We ran r²SCAN on Ca2 O6 Sn1 Zr1 in R3 and found that its frequency of the strongest IR mode is 343 cm⁻¹, its maximum IR mode intensity is 3143 km/mol, its sum of infrared (IR) band intensities is 9628 km/mol and its ωLO,max is 760 cm⁻¹.

When MgZnNiF6 in P-31c is calculated with r2SCAN+U and HSE06, the frequency of the strongest IR mode is 403 cm⁻¹, the maximum IR mode intensity is 853 km/mol, the sum of infrared (IR) band intensities is 2160 km/mol and the ωLO,max is 569 cm⁻¹.